Simulation summary

K3Cu3P2 (R-3m) by r²SCAN -> conduction-band Fröhlich electron–phonon coupling constant 1.19, e⁻ polaron binding energy 22 meV, e⁻ polaron eff. mass 0.56 m0, αh 1.91, binding energy E_pol of a hole polaron 36 meV, polaron effective mass mp* (holes) 1.6 m0
Nb₂O₈TiZn (P2) by r²SCAN -> conduction-band Fröhlich electron–phonon coupling constant 5.23, e⁻ polaron binding energy 420 meV, average longitudinal optical (LO) phonon energy 76 meV